With DFT-r2SCAN, we obtain for intermetallic Hf5MoIn2 (I4/mmm) a states at the Fermi level per eV per atom of its element (Hf 5d) of 0.75, a states at the Fermi level per eV per atom of its element (Mo 4d) of 0.41, a states at the Fermi level per eV per atom of its element (In 5s) of 0.011 and a states at the Fermi level per eV per atom of its element (In 5p) of 0.31. With r2SCAN+rVV10, we obtain for Ag2CdSiTe3Se (Cm) a nearest neighbours (Si–Se) of 2.30 Å, a nearest neighbours (Si–Te) of 2.52 Å, a nearest neighbours (Ag–Se) of 2.62 Å and a nearest neighbours (Cd–Se) of 2.74 Å.